Calculated properties

formula	space group	system	theory	remark	result
monoclinic Mg4MnSe5	C2/m	-	DFT-HSE06	-	computed minimum direct band gap 2.41 eV
SrAu4In5	C2/m	-	DFT-r2SCAN	-	worst-axis resistivity scaling figure of merit ρ_0 × λ 39.6 ×10⁻¹⁶ Ω m²
orthorhombic CuGd2NaS4	Cmcm	-	DFT-r2SCAN	-	hole eff. mass (a direction) 0.44 m₀; m_h* (∥ c) 1.9 m₀; m_h* (∥ b) 20 m₀
monoclinic Cl8HfSr2	C2/m	-	r²SCAN+rVV10	-	E_above_hull 41 meV per atom; E_coh 4.46 eV atom⁻¹; volumetric mass density 3.38 g/cm³; formation energy with SOC -2.544 eV atom⁻¹
tetragonal In3Mg12Pt	P4/mmm	-	DFT-r2SCAN	-	compression modulus 50 GPa
hexagonal Cu3Si2Sr	P6/mmm	spin-orbit: if heavy	r²SCAN with the coupling to phonons	-	linear specific heat coefficient γ_el (r2SCAN, incl. any SOC correction) 7.94 mJ/(mol K²)
tetragonal NiO6Os2	P42/mnm	-	DFT-HSE06	-	computed minimum direct band gap 0.88 eV
Na2PtH6	Fm-3m	Ca on Na's site, in equilibrium with the phases into which the crystal would decompose	r²SCAN with HSE06 band edges	-	E_form (E_F at midgap) -1.18 eV
ZrRhSn	P-62c	dilute Ir solute	DFT-r2SCAN	it replaces Rh; with a chemical potential of -1.32 eV for the replaced atom	enthalpy of solution from the pure element -1.41 eV
monoclinic GeLa3Pt3	C2/m	-	DFT-r2SCAN	-	electric field gradient V_zz at Ge 9.66 ×10²¹ V/m²; electric field gradient asymmetry η at the germanium nucleus 0.28; absolute value of eQV_zz/h at the germanium nucleus 45.8 MHz; Ge NQR frequency ν_NQR (highest line) 7.58 MHz
Nb2Mn3Co	P63/mmc	-	DFT-r2SCAN	-	worst-axis resistivity scaling figure of merit ρ_0 × λ 24.8 ×10⁻¹⁶ Ω m²
orthorhombic Ag3La3Zn8	Immm	-	DFT-r2SCAN	-	La 5d projected DOS at the Fermi level (states/eV per La atom) 1.34; La 4f projected DOS at the Fermi level (states/eV per La atom) 0.11; Ag 4d projected DOS at the Fermi level (states/eV per Ag atom) 0.046; Zn 3d projected DOS at the Fermi level (states/eV per Zn atom) 0.010
orthorhombic F6MoTlZn	Imma	-	DFT-HSE06	-	computed band gap E_g 3.22 eV
film of CuAl(001) [C2/m] on TiAlN2(001) [P4/mmm] [rock salt (100)]	-	-	r²SCAN+rVV10	-	work per unit area to separate the interface into two free surfaces 2.94 J/m2; shortest interatomic distance across the interface 2.01 Å; work function difference (CuAl minus TiAlN2) 2.82 eV
monoclinic Ag2Ba3S4	C2/m	hole transport	HSE06 with spin–orbit coupling	-	300 K Seebeck coefficient when doped to 1e+18 carriers per cubic centimeter 579 μV/K; 300 K Seebeck coefficient when doped to 1e+19 carriers per cubic centimeter 382 μV/K; 300 K Seebeck coefficient when doped to 1e+20 carriers per cubic centimeter 198 μV/K; 300 K Seebeck coefficient when doped to 1e+21 carriers per cubic centimeter 77 μV/K
orthorhombic Ag3Br8Re	C222	-	r²SCAN+rVV10	-	average Ag Bader charge 0.58 e; average Re Bader charge 1.49 e; average Br Bader charge -0.40 e
orthorhombic AlLa4Sn3	Pmm2	-	DFT-r2SCAN	-	volume 31.7 A^3/atom
NaAgF6	R-3	+2% uniaxial strain along [1-100]	M05-2X	-	computed smallest direct gap 7.276 eV
monoclinic CuCrO4 (copper chromate)	C2/c	-	DFT-HSE06	-	computed band gap E_g 2.82 eV
monoclinic FeN2Se2	C2/m	-	r²SCAN with spin–orbit coupling	-	MAE per unit volume 0.36 MJ/m³; MCA energy 0.22 meV per magnetic atom; magnetic anisotropy field H_K 4.1 T; magnetic hardness parameter 3.08; spin contribution to the magnetization 0.22 T
cubic ordered Ga0.875Al0.125As	F-43m	for T = 300 K	DFT-r2SCAN	-	third-order anharmonic force in classically sampled thermal configurations as a percent of the harmonic force 16; percentage share of four-phonon interactions in the scattering of heat-conducting phonons 9
RbCdIrBr4Cl2	C2	+2.4% biaxial strain in the (100) plane	MACE-MPA-0+D3(BJ) (machine-learned potential)	-	elastic strain energy 1.839 meV per atom; average in-plane stress (σ_xx + σ_yy)/2 (tensile > 0) 0.392 GPa
tetragonal Co3La2NiSi4	P-4m2	-	DFT-r2SCAN	metallic, and in good metals electrons carry most of the heat	B/G 1.55; P-wave velocity V_P 5.80 km/s; shear wave velocity 3.42 km/s; Debye-averaged speed of sound 3.79 km/s; θ_D 445 K; κ_ph,min 1.1 W/(m·K)
orthorhombic Na2Se3 (sodium triselenide)	Pnma	Na monovacancy (V_Na), at the chemical potential limit most favorable to the defect	r²SCAN with HSE06 band edges	further charges may be stable	E_form (E_F at midgap) 0.36 eV
LaCu2GaGe	P4/nmm	(100) surface, 8.4 Å film	DFT-PBEsol	-	N(E) within ~0.2 eV of E_F 0.764 states/eV per atom
CaSn	Cmcm	-	DFT-r2SCAN	-	interband contribution to ε_2 at 0.5 eV 3.5; interband contribution to ε_2 at 0.75 eV 4.9; interband contribution to ε_2 at 1 eV 5.6; interband contribution to ε_2 at 1.25 eV 3.9; interband contribution to ε_2 at 1.5 eV 7.5; interband contribution to ε_2 at 2 eV 17
orthorhombic CuYZn2	Cmcm	-	DFT-r2SCAN	-	C11 137 GPa; C12 68.1 GPa; C13 82.1 GPa; C22 127 GPa; C23 56.2 GPa; C33 124 GPa
triclinic InOPS3	P1	-	PBEsol on HSE06 bands with spin–orbit coupling	-	directionally averaged electron mobility at 300 K 45.59 cm²/(V s)
C8H2Cu2N12O	C2/c	-	DFT-HSE06	-	computed band gap E_g 3.46 eV
(0001) trigonal Cu9NiPt2 surface	P-3m1	t_film = 6.3 Å	r²SCAN+rVV10	-	N(E) within ~0.2 eV of E_F 0.494 states/eV per atom
monoclinic GeMn3Zr2	C2/m	-	DFT-r2SCAN	-	Zr 4d projected DOS at the Fermi level (states/eV per Zr atom) 0.77; Mn 3d projected DOS at the Fermi level (states/eV per Mn atom) 0.70; Ge 4s projected DOS at the Fermi level (states/eV per Ge atom) 0.013; Ge 4p projected DOS at the Fermi level (states/eV per Ge atom) 0.16
Ba3Ga3Ge2SbO14	P321	-	MACE-MPA-0 (machine-learned potential)	-	lowest optical phonon frequency at Γ (imaginary shown as negative) 77.96 cm^-1